DFT results

When Ru3Fe2AlO9 (ruthenium iron aluminum oxide) (Cmmm, No. 65) is calculated with DFT (PBEsol) (remark: not the ground state; doubtful), the magnetic moment is 9.13 μB/formula unit.
We ran r²SCAN+U on BaNi3CoO8 (R-3m) (remark: the magnetic order is undecided) and found that its total spin moment per formula unit is 1.00 μB.